When PbZrS₂ [P6₃/mmc] is calculated with r2SCAN, the unit cell volume is 200.6 Å³, the number of formula units Z is 2 and the volume per atom is 25.07 Å³.
When AgSn [Cmcm] is calculated with r2SCAN, the unit cell volume (8 atoms) is 177.2 Å³ and the volume per atom is 22.15 Å³.